At the SevenNet-0 (machine-learned potential) level, Ni5CuSc2Ge (Cm) shows a conventional cell volume (Z = 2) of 246.8 Å³ and a volume per atom of 13.71 Å³.
According to DFT-PBEsol, alpha-zinc phosphide (P42/nmc) has a unit cell volume (Z = 8) of 714.5 Å³.
At the DFT-r2SCAN level, Mn6WSc2 (I41/amd) shows a unit cell volume of 553.7 Å³ and a number of formula units Z of 4.
At the r2SCAN+D4 level, antimony tribromide (P63/mmc) shows a unit-cell volume (Z = 2) of 308.8 Å³ and a volume per atom of 38.60 Å³.
According to DFT-PBEsol, K3Au3P2 (R-3m) has a cell volume (hexagonal axes) of 623.8 Å³, a number of formula units Z of 3 and a volume per atom of 25.99 Å³.
According to DFT-HSE06, Ga4BAs5 (I-4m2) has a conventional cell volume (20 atoms) of 417.8 Å³ and a volume per atom of 20.89 Å³.
At the DFT-r2SCAN level, LaNi2Rh2Sn (Cmmm) shows a volume of the conventional unit cell (Z = 2) of 206.2 Å³ and a volume per atom of 17.18 Å³.
At the r2SCAN+rVV10 level, GaNaSiSe4 (Cmcm) shows a unit cell volume (28 atoms) of 708.4 Å³.
At the DFT-r2SCAN level, scheelite-type lutetium orthovanadate (I41/a) shows a unit cell volume (24 atoms) of 271.5 Å³ and a volume per atom of 11.31 Å³.
At the AM05 level, ordered LaNi2Ga0.5Al1.5 (P-4m2) shows a volume of the conventional unit cell (10 atoms) of 171.1 Å³ and a volume per atom of 17.11 Å³.
According to DFT (LDA), CTe2 (Cmce) (remark: doubtful: it relaxed to a cell whose proportions differ from the given one's by over 8%) has a cell volume V (12 atoms) of 331.2 Å³.
At the r2SCAN+rVV10 level, Ga3Te3I2Br (P31m) shows a unit-cell volume (9 atoms) of 306.3 Å³.
At the PET-OMAD-S (machine-learned potential) level, GaPtHf (P-6m2) shows a cell volume of 49.63 Å³, a number of atoms in the cell of 3 and a volume per atom of 16.54 Å³.
According to DFT (LDA), In3Ca (Fm-3m) has a cell volume V (Z = 4) of 393.8 Å³.
At the PET-OMAD-S (machine-learned potential) level, ordered In0.5Ga0.5VO4 (C2/m) shows a cell volume of 300.9 Å³, a number of atoms in the cell of 24 and a volume per atom of 12.54 Å³.
At the AFQMC level, B3 magnesium sulfide shows a unit cell volume of 180.3 Å³, a number of formula units Z of 4 and a volume per atom of 22.54 Å³.
At the DFT-PBEsol level, AlGa2P3 (Cmc21) shows a volume of the unit cell (24 atoms) of 485.0 Å³.
According to DFT-r2SCAN, Ag3BSe4 (Pmn21) has a unit cell volume (16 atoms) of 354.9 Å³.
According to r2SCAN+rVV10, bismuth thiophosphate (Ibca) has a cell volume V of 2290 Å³ and a number of formula units Z of 16.
According to DFT (LDA), lanthanum fluoride selenide (P-6m2) has a volume of the conventional unit cell (3 atoms) of 60.94 Å³.
According to SCAN, Fe2SiGe (P4/mmm) has a volume of the unit cell of 43.28 Å³, a number of formula units Z of 1 and a volume per atom of 10.82 Å³.
According to r2SCAN+rVV10, K2TiSeS2 (C2/c) has a cell volume V of 670.8 Å³, a number of formula units Z of 4 and a volume per atom of 27.95 Å³.
According to DFT-r2SCAN, IrRuCa2O6 (P21/c) has a cell volume V of 227.6 Å³ and a number of formula units Z of 2.
According to PBE0, B2 ScRh (Pm-3m) has a unit cell volume of 32.94 Å³ and a number of formula units Z of 1.